## In4BiTe3 (I4/mmm), phosphorus replacing tellurium (site 1 of 2), 1 in 12
GGA-PBEsol results
energy of substitution: 0.8 eV